amorphous 52ZnO–37SnO$_{2}$–11WO$_{3}$ (mol%); r²SCAN with HSE06's shift (remark: a learned potential made the glass); calculated Tauc optical gap: 3.123 eV; RI at 633 nm: 2.064
HgSbAs (space group R3m); r²SCAN+rVV10; average Bader volume per Hg atom: 32.5 Å^3; average Bader volume per Sb atom: 28.3 Å^3; average Bader volume per As atom: 25.3 Å^3
As2 Cr2 Eu1 (space group I4/mmm, no. 139); r2SCAN meta-GGA; mean imaginary dielectric constant ε₂ due to interband transitions at wavelengths of 800 to 2500 nm: 20
K1 Np1 O8 V2 (space group C2/m, no. 12); r²SCAN shifted to the HSE06 gap; n(589 nm) at 46° from c: 1.92; index of refraction along b at a wavelength of 589 nm: 1.95; refractive index at 589 nm in a direction 43° from the a axis: 1.96
ordered HfS$_{1.5}$Te$_{0.5}$ (space group P3m1, no. 156); r²SCAN+D3(BJ); enthalpy of formation: -1.6 eV per atom
Ag1 Ni2 O6 Te1 (space group P1, no. 1), evaluated at temperature T = 300 K; r²SCAN+U; median mean free path of heat carriers: 44 nm; median speed of heat-carrying phonons: 3.0 km/s; median lifetime of heat-carrying phonons: 12 ps
monoclinic zirconium oxide (space group P2$_{1}$/c, no. 14), chlorine replacing oxygen next to gallium replacing zirconium (Cl$_{\mathrm{O}}$–Ga$_{\mathrm{Zr}}$); PBE0 (remark: the host may rearrange around Cl_O–Ga_Zr(+4); the host may rearrange around Cl_O(+3); the host may rearrange around Ga_Zr(+1)); complex binding energy (positive if bound) for (Cl$_{\mathrm{O}}$-Ga$_{\mathrm{Zr}}$) (q = +4) from Cl$_{\mathrm{O}}$ (q = +3) + Ga$_{\mathrm{Zr}}$ (q = +1): 2.20 eV
MgB2S4 (space group I4/m); SevenNet-l3i5 (machine-learned potential); elastic stiffness coefficient c$_{44}$: 16.07 GPa; Poisson's ratio (Voigt–Reuss–Hill average): 0.211; polycrystalline P-wave velocity: 4.976 km/s; transverse acoustic velocity v$_{T}$ in polycrystalline form: 3.013 km/s; θ$_{D}$ from elastic constants: 383.2 K
Cu1 Ir1 Rh1 Zr1 (space group Pmmm, no. 47); r2SCAN meta-GGA; average Zr Bader charge: 1.76 e; average Rh Bader charge: -0.67 e; average Ir Bader charge: -1.05 e; average Cu Bader charge: -0.03 e
MnS$_{2}$ (manganese disulfide) (space group P2$_{1}$/c, no. 14); r2SCAN meta-GGA; zz component of the Mn electric-field-gradient tensor in its principal axis system: -5.35 ×10²¹ V/m²; EFG asymmetry (Mn): 0.46; absolute value of eQV_zz/h at the manganese nucleus: 42.7 MHz; highest-frequency Mn NQR line: 12.3 MHz
Ga1 Y2 Zn7 (space group P$\bar{4}$m2, no. 115); r2SCAN meta-GGA; average Y Bader charge: 1.70 e; average Zn Bader charge: -0.43 e; average Ga Bader charge: -0.35 e
Bi1 Se6 Tb2 Tl3 (space group C2/m, no. 12); HSE06 hybrid DFT (remark: 4f levels left out); calculated bandgap: 1.1 eV
AgSbF$_{6}$ (silver hexafluoroantimonate(V)) (space group Ia$\bar{3}$, no. 206), neutral missing silver atom (v$_{\mathrm{Ag}}$), Ag-rich chemical potentials; r2SCAN meta-GGA; formation energy before relaxation: 2.19 eV; ΔM$_{net}$: 1 μB
F5 Ge1 Tl1 (space group C2/c, no. 15); r²SCAN shifted to the HSE06 gap; refractive index extrapolated to infinite wavelength: 1.61; optical permittivity ε$_{opt}$: 2.58; real part of the complex refractive index at 589 nm: 1.63; long-wavelength birefringence: 0.028; birefringence Δn at 589 nm: 0.033; Abbe number V$_{d}$: 42
C$_{6}$H$_{12}$O$_{6}$ (space group P$\bar{1}$, no. 2); r²SCAN+rVV10; splitting of the top two valence bands: 0.06 eV
wurtzstannite CZGS; r2SCAN meta-GGA; C44: 31.7 GPa; C55: 31.1 GPa; C66: 34.9 GPa
Ge2 Pt2 Th1 (space group P4/nmm, no. 129); r2SCAN meta-GGA; shear modulus G: 46 GPa
Cr1 Ga1 N1 Nb3 (space group P2$_{1}$3, no. 198), double counting: fixed, bands: r2scan, kelvin: 600; r²SCAN+DMFT at 600 K with a fixed double counting; smaller of the magnetic-ion shares of the valence and conduction band edge states in DMFT, taken as 0 when no gap exists or a wide band sets it: 0.00 %
ordered Ba$_{0.5}$Sr$_{0.5}$PbZnN$_{2}$ (space group Amm2, no. 38); TM; calculated minimum direct energy gap: 0.431 eV
C$_{7}$H$_{6}$BFO$_{2}$ (space group P$\bar{1}$, no. 2); r²SCAN+rVV10; B/G: 2.01; longitudinal speed of sound: 3.58 km/s; transverse sound velocity: 1.96 km/s; mean acoustic wave velocity: 2.19 km/s; Debye temperature (Θ$_{D}$): 309 K; minimum lattice thermal conductivity: 0.94 W/(m·K)
F1 Mn1 O4 S1 (space group C2/c, no. 15); r²SCAN+U; net magnetization: 0.0 μ_B/atom
Mn2 O6 Sn1 Zn1 (space group R3, no. 146), evaluated at temperature T = 300 K; r²SCAN+U; 3rd-order/2nd-order force ratio in percent for thermal displacements with classical statistics: 15; percentage contribution of four-phonon processes to the scattering of heat-carrying phonons: 10; Wigner coherence term as a percentage of total κ$_{L}$: 5
Ba3 Gd2 O7 (space group I4/mmm, no. 139); r2SCAN meta-GGA; bulk modulus: 95 GPa
Al9 Au4 Y11 (space group Cmmm, no. 65); r2SCAN meta-GGA; average Y Bader charge: 1.50 e; average Au Bader charge: -2.05 e; average Al Bader charge: -0.93 e